Computed values

Ag3TlBr2Cl6 [C2/m]
functional: r²SCAN+rVV10
volume of the conventional unit cell (Z = 2): 592.3 Å³

CsCrSb2S7 [C2]
functional: r²SCAN
conventional cell volume (Z = 2): 671.0 Å³

Ga2CuZr [P4/nmm]
functional: MACE-MPA-0 (machine-learned potential)
unit cell volume (Z = 2): 134.5 Å³

La3RuGa [Fmmm]
functional: r²SCAN
conventional cell volume (Z = 8): 1056 Å³

Ni3Pd2 [R-3m]
functional: EAM (force field)
volume of the conventional unit cell (hexagonal axes, Z = 3): 191.4 Å³

V2Nb2Ta2C5N [Pm]
functional: PET-OMat-S (machine-learned potential)
volume of the conventional unit cell: 135.9 Å³
number of atoms in the cell: 12
volume per atom: 11.33 Å³

Au2Ti [I4/mmm]
functional: GGA-PBEsol
conventional cell volume (Z = 2): 98.46 Å³
volume per atom: 16.41 Å³

CsLaS2O8 [P-3]
functional: r²SCAN
conventional cell volume: 226.3 Å³
number of atoms in the cell: 12

monticellite (MgCaSiO4) [Pnma]
functional: r²SCAN
cell volume: 339.9 Å³
number of atoms in the cell: 28
volume per atom: 12.14 Å³

PbSnCs2Br6 [P4/mmm]
functional: PET-OMat-S+D3(BJ) (machine-learned potential)
unit cell volume: 405.9 Å³
number of atoms in the cell: 10

TiMgO3 [C2/m]
functional: GGA-PBE
cell volume: 227.9 Å³
number of formula units Z: 4

NbTa5S4O4 [Pm]
functional: GGA-PBEsol
unit cell volume: 227.9 Å³
number of atoms in the cell: 14

Ni4PtMn [Cmmm]
functional: PET-OMat-S (machine-learned potential)
volume of the conventional unit cell: 144.4 Å³
number of atoms in the cell: 12

SnSiC2 [Cm]
functional: GGA-PBEsol
volume of the unit cell: 317.4 Å³
number of atoms in the cell: 24

ScYS3 [Pnma]
functional: r²SCAN+rVV10
volume of the unit cell (Z = 4): 421.2 Å³

MnNa4O4 [P-1]
functional: r²SCAN+U
unit cell volume (18 atoms): 239.0 Å³

Sc6O4N [C2]
functional: OFR2
unit cell volume (22 atoms): 265.4 Å³

MoCr2Si6 [C222]
functional: GGA-PBE
volume of the unit cell (18 atoms): 225.1 Å³

B2CTe [I-42d]
functional: r²SCAN
conventional cell volume (Z = 4): 184.5 Å³

AuK5Se2 [I4/mcm]
functional: r²SCAN+rVV10
cell volume (Z = 4): 969.3 Å³

ordered Si0.5Ge0.5 [P3m1]
functional: GFN1-xTB (tight binding)
unit cell volume (8 atoms): 184.6 Å³

Ag3CsSe2 [C2/m]
functional: GGA-PBEsol
conventional cell volume (24 atoms): 600.2 Å³

GdCsS2 [P63/mmc]
functional: r²SCAN
cell volume V: 238.3 Å³
number of atoms in the cell: 8
volume per atom: 29.78 Å³

In2ScYN4 [P21/m]
functional: SevenNet-l3i5 (machine-learned potential)
cell volume V (16 atoms): 210.1 Å³